DFT results

germanium dioxide (GeO₂) (No. 141) by r2SCAN → effective mass of electrons 0.30 m_0
Ti₂GeN (No. 194) by r2SCAN → electron-phonon coupling parameter λep 0.46, Σλ_ν/λ for the three lowest phonon branches (ν = 1–3) 20 %, Tc 1.3 K, anisotropic Tc 1.8 K, McMillan Tc 1.5 K, Tc^AD 1.6 K
MnMg₃O₄ (No. 47) by r²SCAN+U → formation energy relative to the convex hull 21 meV per atom, volumetric mass density 4.08 g/cm³
CuPd₈Ge₂ (No. 71) by r2SCAN → formation enthalpy -0.32 eV atom⁻¹
Cu2IrGa (F-43m) by r2SCAN → occupation n_3d per Cu atom 9.7, centroid of the occupied Cu 3d PDOS (EF = 0) -3.21 eV, occupation n_5d per Ir atom 8.3, centroid of the occupied Ir 5d PDOS (EF = 0) -2.95 eV, occupation n_4s per Ga atom 1.2, centroid of the occupied Ga 4s PDOS (EF = 0) -7.83 eV
ordered W₀.₅Mo₀.₅O₂ (No. 65), T = 600 K by r²SCAN+U → κ_lat 17 W m⁻¹ K⁻¹, isotope-pure lattice thermal conductivity (LTC) 18 W m⁻¹ K⁻¹, κ_lat (grain size 100 nm) 12 W m⁻¹ K⁻¹, lattice thermal diffusivity αL 5.4 mm²/s, CV per unit volume 3.23 MJ/(m³ K), heat-capacity-weighted phonon–phonon linewidth in per cent of frequency 2.1
CsAl₃Se₈O₂₁ (No. 190) by r2SCAN → magnitude of the Al quadrupole coupling constant 5.37 MHz, highest zero-field quadrupole resonance frequency of the Al nuclei 1.61 MHz
dihafnium silicide (Hf₂Si) (No. 140) by r2SCAN → V/N 18.5 A^3/atom
Zr₂SSeTe₂ (No. 156), [11-20] axis strained uniaxially by +1.6% by optB88-vdW → D(E) averaged from about 0.2 eV below to about 0.2 eV above EF 0.522 states/eV per atom, total energy per atom referenced to zero strain 1.138 meV per atom, uniaxial stress σ (positive in tension) 0.967 GPa
(311) InAuZr surface (No. 216), a half-occupied layer of Au termination above In, from the bulk band edges by r2SCAN → surface electron affinity χ 3.95 eV
Rh₂La₂O₇ (No. 227) by r2SCAN → real part ε1 of the complex permittivity for 633 nm light 7.4, imaginary permittivity ε″ at 633 nm 0.57
PdCu₃K₂F₁₂ (No. 5) by r²SCAN+U → average Bader charge of K 0.94 e, average Bader charge of Cu 1.46 e, average Bader charge of Pd 1.87 e, average Bader charge of F -0.68 e